First-principles data

[r2SCAN+rVV10] 1T-vanadium(IV) selenide: area-normalized exfoliation energy = 22.9 meV/Å², exfoliation energy without dispersion correction = 5.18 meV/Å²
[r2SCAN+rVV10] RhOF (Pmmn): hole DOS effective mass = 1.1 m0, valence-band effective DOS at 300 K = 2.9e+19 per cm³, energy separation between the two highest valence bands = 0.78 eV
[r2SCAN] Cu2Sb (P4/nmm): electron–phonon coupling constant λ = 0.32, percentage of the electron-phonon coupling constant λ from the three lowest branches = 29 %, superconducting transition temperature = 0.00 K, Tc (anisotropic) = 0.00 K, electronic specific heat coefficient γ including electron-phonon enhancement = 2.5 mJ/(K² mol of formula units), spin-summed density of states at the Fermi energy = 0.27 per eV per atom; vs experiment: superconducting temperature 0.085 K
[r2SCAN+U] MoP2O7 (C2/c): magnetic moment = 0.20 Bohr magnetons per atom